Simulation summary

Calculations on Cr3Ir (Pm-3n) with B3LYP yield a volume of the conventional unit cell of 117.8 Å³ and a number of formula units Z of 2. Calculations on GaAgTeSe (I212121) with LC-ωPBE yield a volume of the conventional unit cell of 422.7 Å³ and a number of formula units Z of 4. Calculations on Sn5Ge10Pb (P3m1) with PET-OMat-S (machine-learned potential) yield a unit cell volume (16 atoms) of 464.0 Å³. With MACE-MPA-0 (machine-learned potential), we obtain for half-Heusler BiPtLa (F-43m) a unit-cell volume (12 atoms) of 335.1 Å³. With SevenNet-0 (machine-learned potential), we obtain for HfFe2Ge (Fm-3m) a volume of the conventional unit cell of 215.8 Å³, a number of atoms in the cell of 16 and a volume per atom of 13.49 Å³. With r²SCAN+U, we obtain for MoCsCl4 (Cmcm) a unit cell volume (Z = 4) of 793.9 Å³. With HSE12s, we obtain for GaPd2Mg (P4/mmm) a unit-cell volume (Z = 1) of 60.76 Å³. Calculations on CsGaO2 (I-42d) with r²SCAN+U yield a unit cell volume of 284.5 Å³ and a number of formula units Z of 4. Calculations on CrF3 (R-3c) with LDA yield a cell volume (hexagonal axes) of 249.6 Å³ and a number of atoms in the cell of 24. With r2SCAN, we obtain for HfZr5N4 (C2/m) a cell volume of 289.4 Å³ and a number of formula units Z of 2. Calculations on Pb2SnSiO8 (Immm) with TM yield a unit cell volume of 290.1 Å³, a number of formula units Z of 2 and a volume per atom of 12.09 Å³. With PBEsol, we obtain for ZnCd3S4 (P-43m) a volume of the conventional unit cell of 186.3 Å³ and a number of atoms in the cell of 8. With r²SCAN+rVV10, we obtain for TiMg2N2 (P-3m1) a unit cell volume (5 atoms) of 59.90 Å³. With HSE06, we obtain for Cs2PaUO6 (Fm-3m) a unit cell volume (40 atoms) of 676.4 Å³. Calculations on Zn4Pt4Gd3 (Immm) with r2SCAN yield a cell volume V of 419.5 Å³, a number of formula units Z of 2 and a volume per atom of 19.07 Å³. Calculations on SnHg2SiAs4 (I-4) with r2SCAN yield a unit-cell volume of 420.2 Å³ and a number of formula units Z of 2. With vdW-DF-cx, we obtain for Pb2ThO4 (I4/mmm) a conventional cell volume of 245.1 Å³ and a number of atoms in the cell of 14. Calculations on ReMoS4 (P-6m2) with LDA yield a volume of the conventional unit cell (Z = 1) of 99.40 Å³. With PET-OMAD-S (machine-learned potential), we obtain for Si3Ge (P-4m2) a volume of the unit cell of 82.40 Å³ and a number of formula units Z of 1. With SevenNet-0 (machine-learned potential), we obtain for HgCu2SiSeTe3 (Cm) a volume of the unit cell (Z = 2) of 436.7 Å³. With PBEsol, we obtain for Zn4PtLa5 (P4/mmm) a unit cell volume (Z = 1) of 248.4 Å³ and a volume per atom of 24.84 Å³. With PET-MAD-S 1.6 (machine-learned potential), we obtain for SnPdCuAg (F-43m) a unit-cell volume (16 atoms) of 260.1 Å³. Calculations on IrPdLa2O6 (P21/m) with r2SCAN yield a conventional cell volume of 269.2 Å³ and a number of formula units Z of 2. With PET-OMAD-S (machine-learned potential), we obtain for AgCo2Al3 (P4/mmm) a conventional cell volume (Z = 1) of 76.89 Å³.